{"compound": "SiH4", "space_group": "I-43m", "system": "-1.6% biaxial strain in the (111) plane", "method": "LDA", "theoretical band gap [eV]": 5.40}
{"compound": "ScAl7V24O72", "space_group": "P-1", "method": "r²SCAN", "total magnetic moment per atom [μB per atom]": 0.00}